PBEsol+DMFT run on Pd2Co3 in I4/mmm finished: electronic heat capacity coefficient γ = 114.15 mJ/(mol K²)
PBEsol+DMFT run on TiWSi2 in Pmn21 finished: electronic heat capacity coefficient γ = 3.872 mJ/(mol K²)
PBEsol+DMFT run on Ti₂Co₃Ni₂Al₃ intermetallic in P4mm, uniaxially strained by +3% along [100] finished: electronic heat capacity coefficient γ = 24.10 mJ/(mol K²)
PBEsol+DMFT run on IrNi₆Cu intermetallic in Fmmm finished: electronic heat capacity coefficient γ = 65.792 mJ/(mol K²)